First-principles data

Compound	Symmetry	Functional	Result	expt.
rhombohedral Au3In2Bi	No. 166	DFT (r2SCAN)	calculated density 12.05 g/cm3; cohesive energy of the solid 3.07 eV per atom; DOS at the Fermi level 0.32 per eV per atom	-
antifluorite Mg2Sn	No. 225	DFT (r2SCAN)	cell parameter a 6.761 Å; calculated density 3.596 g/cm3; mean distance to the closest neighbouring atom 2.928 Å	a = 6.777 Å (fluorite type (C1)), density 3.53 g/cm³ (antifluorite)